First-principles data

Calculations on Sc3Ni2In3 (P-62m) with DFT-r2SCAN yield a volume of the unit cell (Z = 1) of 151.6 Å³.